| compound | symmetry | system | functional | remark | result | experimental value |
|---|---|---|---|---|---|---|
| La<sub>2</sub>SnTe | P4/mmm, No. 123 | - | r²SCAN, harmonic | - | ratio of upper to lower edge energy of the lowest-energy phonon gap with the r2SCAN meta-GGA (taken as 1 if gapless) 1; zero-point energy E<sub>ZP</sub> from r2SCAN phonons 18.7 meV/atom; vibrational entropy S<sub>vib</sub> at 298 K (r2SCAN) 178.4 J/(mol K) | - |
| a-ZrO<sub>2</sub>-La<sub>2</sub>O<sub>3</sub>-TiO<sub>2</sub>-SiO<sub>2</sub> (14.9 mol% La<sub>2</sub>O<sub>3</sub>, 13.8 mol% TiO<sub>2</sub> and 10.3 mol% SiO<sub>2</sub>, balance ZrO<sub>2</sub>) | - | - | r²SCAN+rVV10 | a learned potential made the glass | vibrational entropy S<sub>vib</sub> at 300 K 2.38 k_B per atom; zero-point energy (ZPE) 68.3 meV/atom | - |
| Ba<sub>2</sub>PdNiSb<sub>2</sub> | P-6m2, No. 187 | under biaxial strain of -1.2% in the (0001) plane | PBEsol+DMFT | - | γ 29.964 mJ/(mol K²) | - |
| HfTi<sub>2</sub>Ga<sub>2</sub> | P4/mbm, No. 127 | - | PBEsol+DMFT | - | γ 14.815 mJ/(mol K²) | - |
| Pd2Zn | I4/mmm | - | DFT-r2SCAN | - | convex hull distance ΔE<sub>hull</sub> 13 meV/atom; cohesive energy E<sub>c</sub> 3.69 eV/atom; N(E<sub>F</sub>) 0.30 per eV per atom; Sommerfeld parameter γ from the bare DOS at E<sub>F</sub> 2.13 mJ/(mol K²); mass density 10.81 g/cm3 | - |
| Ba<sub>2</sub>YS<sub>3</sub> | P-3m1, No. 164 | - | r²SCAN+rVV10 | - | convex hull distance ΔE<sub>hull</sub> 35 meV/atom; cohesive energy E<sub>c</sub> 5.37 eV/atom; N(E<sub>F</sub>) 0.27 per eV per atom; Sommerfeld parameter γ from the bare DOS at E<sub>F</sub> 3.78 mJ/(mol K²); mass density 4.60 g/cm3 | - |
| ZrTiSb | P4/nmm, No. 129 | - | DFT-r2SCAN | - | convex hull distance ΔE<sub>hull</sub> 0.0 meV/atom; cohesive energy E<sub>c</sub> 5.04 eV/atom; N(E<sub>F</sub>) 0.56 per eV per atom; Sommerfeld parameter γ from the bare DOS at E<sub>F</sub> 3.93 mJ/(mol K²); mass density 7.01 g/cm3; formation energy per atom including spin-orbit coupling -0.729 eV/atom | - |
| Mg<sub>3</sub>Sr | Fm-3m, No. 225 | - | PET-OMAD-S (machine-learned potential) | - | lowest optical-branch frequency at the BZ center (negative for an imaginary mode) 152.5 1/cm; average linear thermal expansion coefficient at 300 K 28.64 ×10⁻⁶ K⁻¹; Grüneisen coefficient at a temperature of 300 K 1.624; molar heat capacity at constant pressure and 300 K 99.64 J/(mol K); entropy at 298.15 K 151.32 J/(mol K) | - |
| Ga<sub>2</sub>S<sub>3</sub> | I4<sub>1</sub>md, No. 109 | - | r²SCAN+rVV10 | - | vibrational contribution to the entropy at 50 K 17.5 J/(mol K); vibrational contribution to the entropy at 100 K 48.5 J/(mol K); vibrational contribution to the entropy at 200 K 103.5 J/(mol K); vibrational contribution to the entropy at 298 K 145.0 J/(mol K); vibrational contribution to the entropy at 600 K 226.5 J/(mol K); vibrational contribution to the entropy at 1000 K 289.0 J/(mol K) | Ga2S3 (Cc): standard entropy = 33.4 cal/(mol K) (298 K) |
| ZrPd<sub>5</sub>Au<sub>2</sub> | Pbam, No. 55 | - | DFT-r2SCAN | - | convex hull distance ΔE<sub>hull</sub> 21 meV/atom; cohesive energy E<sub>c</sub> 4.61 eV/atom; N(E<sub>F</sub>) 0.29 per eV per atom; Sommerfeld parameter γ from the bare DOS at E<sub>F</sub> 5.52 mJ/(mol K²); mass density 13.09 g/cm3; formation energy per atom including spin-orbit coupling -0.491 eV/atom | - |
| SrHfRh2 | P4/mmm | - | DFT-r2SCAN | - | convex hull distance ΔE<sub>hull</sub> 56 meV/atom; cohesive energy E<sub>c</sub> 5.40 eV/atom; N(E<sub>F</sub>) 0.35 per eV per atom; Sommerfeld parameter γ from the bare DOS at E<sub>F</sub> 3.28 mJ/(mol K²); mass density 9.82 g/cm3; formation energy per atom including spin-orbit coupling -0.638 eV/atom | - |
| ordered Ta<sub>0.5</sub>Nb<sub>0.5</sub>Pd | Pmmm, No. 47 | - | DFT-r2SCAN | - | convex hull distance ΔE<sub>hull</sub> 65 meV/atom; cohesive energy E<sub>c</sub> 5.94 eV/atom; N(E<sub>F</sub>) 0.77 per eV per atom; Sommerfeld parameter γ from the bare DOS at E<sub>F</sub> 3.62 mJ/(mol K²); mass density 12.57 g/cm3; formation energy per atom including spin-orbit coupling -0.290 eV/atom | - |
| KAlBr<sub>4</sub> | Pnna, No. 52 | - | r²SCAN+rVV10 | - | vibrational contribution to the entropy at 50 K 60.0 J/(mol K); vibrational contribution to the entropy at 100 K 126.0 J/(mol K); vibrational contribution to the entropy at 200 K 210.6 J/(mol K); vibrational contribution to the entropy at 298 K 265.2 J/(mol K); vibrational contribution to the entropy at 600 K 366.6 J/(mol K); vibrational contribution to the entropy at 1000 K 442.2 J/(mol K) | - |
| Mg<sub>2</sub>Si<sub>2</sub>AsP<sub>3</sub> | C2, No. 5 | - | DFT-r2SCAN | - | average linear thermal expansion coefficient at 300 K 3.461 ×10⁻⁶ K⁻¹; Grüneisen coefficient at a temperature of 300 K 0.480; molar heat capacity at constant pressure and 300 K 168.64 J/(mol K); entropy at 298.15 K 186.64 J/(mol K) | - |
| NiSi<sub>2</sub> | P4/mmm, No. 123 | - | PBEsol+DMFT | - | γ 2.583 mJ/(mol K²) | - |
| ordered Ba<sub>1.5</sub>Sr<sub>0.5</sub>In | Pmc2<sub>1</sub>, No. 26 | - | DFT-r2SCAN | - | convex hull distance ΔE<sub>hull</sub> 16 meV/atom; cohesive energy E<sub>c</sub> 2.54 eV/atom; N(E<sub>F</sub>) 1.04 per eV per atom; Sommerfeld parameter γ from the bare DOS at E<sub>F</sub> 7.32 mJ/(mol K²); mass density 4.66 g/cm3 | - |
| Bi<sub>6</sub>MnSe<sub>10</sub> | R-3m, No. 166 | - | r²SCAN+rVV10 | - | vibrational contribution to the entropy at 50 K 138 J/(mol K); vibrational contribution to the entropy at 100 K 337 J/(mol K); vibrational contribution to the entropy at 200 K 598 J/(mol K); vibrational contribution to the entropy at 298 K 762 J/(mol K); vibrational contribution to the entropy at 600 K 1054 J/(mol K); vibrational contribution to the entropy at 1000 K 1270 J/(mol K) | - |
| CoBiAs | P2<sub>1</sub>/c, No. 14 | - | DFT-r2SCAN | - | convex hull distance ΔE<sub>hull</sub> 84 meV/atom; cohesive energy E<sub>c</sub> 3.35 eV/atom; N(E<sub>F</sub>) 0.10 per eV per atom; Sommerfeld parameter γ from the bare DOS at E<sub>F</sub> 0.72 mJ/(mol K²); mass density 10.06 g/cm3; formation energy per atom including spin-orbit coupling -0.023 eV/atom | - |
| Ti5Rh4Au | Pmmm | - | DFT-r2SCAN | - | convex hull distance ΔE<sub>hull</sub> 25 meV/atom; cohesive energy E<sub>c</sub> 5.58 eV/atom; N(E<sub>F</sub>) 0.81 per eV per atom; Sommerfeld parameter γ from the bare DOS at E<sub>F</sub> 19.2 mJ/(mol K²); mass density 9.27 g/cm3; formation energy per atom including spin-orbit coupling -0.728 eV/atom | - |
| Pd<sub>2</sub>Au<sub>2</sub>In | C2/m, No. 12 | - | DFT-r2SCAN | - | convex hull distance ΔE<sub>hull</sub> 60 meV/atom; cohesive energy E<sub>c</sub> 3.81 eV/atom; N(E<sub>F</sub>) 0.36 per eV per atom; Sommerfeld parameter γ from the bare DOS at E<sub>F</sub> 4.20 mJ/(mol K²); mass density 14.21 g/cm3; formation energy per atom including spin-orbit coupling -0.325 eV/atom | - |
| Ca<sub>2</sub>Zn<sub>4</sub>Ga<sub>3</sub>Ge | P-4m2, No. 115 | - | DFT-r2SCAN | - | convex hull distance ΔE<sub>hull</sub> 48 meV/atom; cohesive energy E<sub>c</sub> 2.62 eV/atom; N(E<sub>F</sub>) 0.32 per eV per atom; Sommerfeld parameter γ from the bare DOS at E<sub>F</sub> 7.6 mJ/(mol K²); mass density 5.47 g/cm3 | - |
| half-Heusler TiIrSb | - | - | DFT-PBEsol | - | average linear thermal expansion coefficient at 300 K 6.455 ×10⁻⁶ K⁻¹; Grüneisen coefficient at a temperature of 300 K 1.651; molar heat capacity at constant pressure and 300 K 70.41 J/(mol K); entropy at 298.15 K 93.84 J/(mol K) | - |
| Hf<sub>3</sub>VCo<sub>4</sub> | P4/mmm, No. 123 | under biaxial strain of -2% in the (001) plane | PBEsol+DMFT | - | γ 43.232 mJ/(mol K²) | - |
| HfZr<sub>2</sub> | Pnma, No. 62 | - | DFT-r2SCAN | - | convex hull distance ΔE<sub>hull</sub> 40 meV/atom; cohesive energy E<sub>c</sub> 5.90 eV/atom; N(E<sub>F</sub>) 0.71 per eV per atom; Sommerfeld parameter γ from the bare DOS at E<sub>F</sub> 5.04 mJ/(mol K²); mass density 8.64 g/cm3; formation energy per atom including spin-orbit coupling 0.008 eV/atom | - |